{"formula": "Sc2Ni6Be11", "sg": "R-3m", "xc": "DFT (r2SCAN)", "cell volume (hexagonal axes, 57 atoms) [Å³]": 576.3, "volume per atom [Å³]": 10.11}
{"formula": "La3RhSb", "sg": "Pnma", "xc": "r2SCAN+rVV10", "cell volume [Å³]": 601.6, "number of atoms in the cell": 20}
{"formula": "Fe2 Ga1 Si1", "sg": "P4/mmm", "xc": "DFT-PBEsol", "cell volume (Z = 1) [Å³]": 43.50}
{"formula": "Ba3 Cr1 O9 Sn2", "sg": "C2/m", "xc": "r2SCAN+U", "cell volume (Z = 2) [Å³]": 402.3, "volume per atom [Å³]": 13.41}
{"formula": "Tl3AsO4", "sg": "P63", "xc": "DFT (r2SCAN)", "cell volume (16 atoms) [Å³]": 344.5}
{"formula": "As2 Ba1 Hf1 O8", "sg": "P-3", "xc": "MS0", "cell volume [Å³]": 189.4, "number of formula units Z": 1}
{"formula": "N2 Sr1 Zn2", "sg": "P-3m1", "xc": "DFT (r2SCAN)", "cell volume [Å³]": 67.45, "number of formula units Z": 1, "volume per atom [Å³]": 13.49}
{"formula": "MgZn5S6", "sg": "P3m1", "xc": "DFT (r2SCAN)", "cell volume (Z = 1) [Å³]": 240.8}